Ra₃Mn₂RuO₉ (No. 160) by r2SCAN+U -> average volume of radium atoms by Bader partitioning 24.9 Å³, average volume of manganese atoms by Bader partitioning 6.7 Å³, average volume of ruthenium atoms by Bader partitioning 10.6 Å³, average volume of oxygen atoms by Bader partitioning 12.5 Å³
Cs2Al2As2S (C2/m), on the lattice of Cs2Al2P2S by DFT-PBEsol -> static relative permittivity 10.6
periclase (MgO), F-Al pair (FO–AlMg) by DFT-r2SCAN -> metastable trap level Et − Ev (2+/+) 5.22 eV, metastable trap level Et − Ev (+/0) 5.17 eV
Ti₂N (No. 164) by DFT-r2SCAN -> volumetric mass density 4.93 g/cm³ [measured: Ti2N (P42/mnm): density 4.91 g/cm³ (X-ray density)]
Yb(IO₃)₃·2H₂O (No. 2) by r2SCAN+rVV10 -> energy above hull (E_hull) 0.0 meV/atom, E_coh per atom 3.53 eV atom⁻¹, volumetric mass density 5.30 g/cm³, ΔEf with SOC -1.041 eV atom⁻¹
K2Zn3SnP4 (Cm) by DFT-r2SCAN -> energy separation ΔE to the next valence band 0.05 eV
Mg₂AuAl₃ (No. 194) by DFT-r2SCAN -> N_5d(EF) of Au in states/(eV·Au atom) 0.059, N_3p(EF) of Al in states/(eV·Al atom) 0.20
Sr2SnBiN (P4/mmm) by r2SCAN+rVV10 -> minimum tin–nitrogen bond distance d_min 2.32 angstrom, minimum strontium–nitrogen bond distance d_min 2.64 angstrom, minimum strontium–bismuth bond distance d_min 3.51 angstrom
rhombohedral LaAlO₃ (101̄4) on a CuGaS₂ (110) substrate, coincidence cell 2 by r2SCAN+rVV10 with HSE06 band edges -> valence band lineup (LaAlO₃ measured from CuGaS₂) -2.77 eV, conduction band lineup (LaAlO₃ measured from CuGaS₂) 0.292 eV
HfWTi2Si4 (Pm) by DFT-r2SCAN -> formation energy per atom -0.58 eV atom⁻¹
GaAl₂Bi₂ (No. 82) by DFT-r2SCAN -> formation energy per atom 0.13 eV atom⁻¹
Ca₃Pd₄Ge₄ (No. 71) by DFT-r2SCAN -> ε″ (interband, 0.5 eV) 47, ε″ (interband, 0.75 eV) 50, ε″ (interband, 1 eV) 30, ε″ (interband, 1.25 eV) 25, ε″ (interband, 1.5 eV) 18, ε″ (interband, 2 eV) 9.1
In₃Ga₂P₄As (No. 44), (001) in-plane biaxial strain of -1.5%, no out-of-plane cell relaxation by DFT-PBEsol -> lowest optical-branch frequency at the BZ center (negative for an imaginary mode) 46.61 cm^-1
wurtz-kesterite Ag₂ZnSiS₄ by DFT-r2SCAN -> αa (300 K) 6.2 ppm/K, axial thermal expansivity (1/b)(db/dT) at room temperature 3.1 ppm/K, axial thermal expansivity αc at room temperature 12.9 ppm/K
K2Na(NH2)3 (P42/m), electrons by HSE06 with spin–orbit coupling -> S at carrier concentration 1e+18 cm⁻³ and T = 300 K -400 μV/K, S at carrier concentration 1e+19 cm⁻³ and T = 300 K -209 μV/K, S at carrier concentration 1e+20 cm⁻³ and T = 300 K -68 μV/K
YMgIn (P-62m), (10-10) surface, ending in Mg over YMgIn by DFT-r2SCAN -> E_vac − EF 3.47 eV